DFT results

Within DFT (r2SCAN), AcRhO3 (Pnma) is found to have a V/N of 13.1 Å³/atom.
Within rVV10, CGeSn (P3m1, no. 156) is found to have a DOS within ~0.4 eV of EF of 0.363 states/eV per atom.